Within PET-OMAD-S (machine-learned potential), NiAg3 (Pm-3m) is found to have a cell volume V of 60.14 Å³ and a number of formula units Z of 1.